Calculated properties

crystal	symmetry	method	result
In2Mg3Te6	C2, #5	PBE	magnetic moment per formula unit 0.00 μB
Ni9Mg2Ce	R-3m, #166	r2SCAN	magnetic moment 2.51 μB per formula unit